DFT results

| formula | symmetry | system | theory | remark | result |
|---|---|---|---|---|---|
| P63/mmc Ti(10-10) on R-3m CuAlO2(01-12) | - | - | r²SCAN+rVV10 | - | shortest distance across 1.93 Å; interface dipole 0.380 eV |
| La8NSe4S3 | R-3m | - | r²SCAN+rVV10 | - | interband ε2 (3 eV) 2.8; interband ε2 (5 eV) 5.9 |
| hexagonal Y3PtAg2In3 | No. 189 | - | r2SCAN | - | field gradient Vzz (Y) -1.19 ×10²¹ V/m²; field gradient's asymmetry (Y) 0.77; field gradient Vzz (Ag) 9.38 ×10²¹ V/m²; field gradient's asymmetry (Ag) 0.00; field gradient Vzz (In) -5.27 ×10²¹ V/m²; field gradient's asymmetry (In) 0.25 |
| tetragonal YbPdP | No. 109 | - | r2SCAN | - | sizes of spin moments (with spin-orbit coupling, Yb) 0.14 μB |
| monoclinic Na3U2NpN6 | No. 12 | - | r2SCAN | - | plasma frequency 0.63 eV; rms Fermi velocity 0.76 ×10⁵ m/s; resistivity times mean free path 121 ×10⁻¹⁶ Ω m²; lowest plasma frequency 0.24 eV; highest plasma frequency 0.98 eV; resistivity times mean free path along best axis 60.7 ×10⁻¹⁶ Ω m² |
| tetragonal BaSc2P2 | No. 139 | - | r²SCAN+rVV10 | - | plasma frequency 1.56 eV; rms Fermi velocity 2.36 ×10⁵ m/s; resistivity times mean free path 54.9 ×10⁻¹⁶ Ω m²; lowest plasma frequency 0.96 eV; highest plasma frequency 1.79 eV; resistivity times mean free path along best axis 44.5 ×10⁻¹⁶ Ω m² |
| cubic La2Pa2O7 | No. 227 | - | r2SCAN | - | mean electron effective mass 23.00 electron masses |
| tetragonal Ni2Pd5Cu | No. 139 | - | r2SCAN | - | density 10.7 g/cm³ |
| tetragonal Ta3B2 | No. 127 | - | r²SCAN+rVV10, from the optical spectrum | - | plasma energy of the free electrons 4.79 eV |
| monoclinic Y3Au2Si4 | No. 12 | - | r2SCAN | - | elastic constant (C46) -10.0 GPa |
| YRuF6 | R-3 | - | r2SCAN | - | volume 15 Å³ per atom |
| rock-salt MgO | - | Sc-on-Mg substitution paired with a Na-on-Mg substitution | r2SCAN | at or just beyond a band edge in HSE06 | transition level above valence band (0/-1) 5.95 eV |
| Cs2MnSnBr6 | Fm-3m | - | r²SCAN+U+rVV10 | - | quadrupole coupling size (Br) 164 MHz; highest NQR line (Br) 82.0 MHz |
| rhombohedral BaPb3 | No. 166 | - | r2SCAN | - | states at the Fermi level per eV per atom of its element (Ba 5d) 0.42; states at the Fermi level per eV per atom of its element (Pb 6s) 0.045; states at the Fermi level per eV per atom of its element (Pb 6p) 0.45 |
| AlAs0.0625Sb0.9375/Al0.625Ga0.375As0.125Sb0.875 heterojunction grown on GaSb(001) | - | - | HSE06 + spin-orbit coupling | - | electron barrier from the first layer into the second -0.012 eV; hole barrier from the first layer into the second -0.165 eV; theoretical first layer's gap 1.502 eV; theoretical second layer's gap 1.325 eV |
| (100) tetragonal Cs2Rb2OAt2 surface | No. 139 | slab thickness = 11.3 Å | r²SCAN+D4 | - | surface ionization energy 2.9 eV |